Calculated properties

compound; space group; case; theory; result
orthorhombic La2Ru2Al; Cmce; -; DFT (r2SCAN); "lightness (L*) 79; a* coordinate in CIELAB color space 0.00; CIE 1976 b* coordinate 1; chroma C* 1"
orthorhombic Cr2FeIr; Immm; Ir-193 Mossbauer data; DFT (r2SCAN); isomer shift (IS) at the Ir site relative to Ir metal 1.19 mm/s
trigonal V2CTe2; P-3m1; -; r2SCAN+rVV10; "abs. cross section per particle volume (small sphere in water, 400–700 nm) 10 μm²/μm³; abs. cross section per particle volume (small sphere in water, 700–1350 nm) 4.6 μm²/μm³"
orthorhombic MgRh2O4; Pnma; -; hybrid DFT (HSE06); "theoretical minimum direct energy gap 3.14 eV; theoretical band gap with SOC 3.00 eV"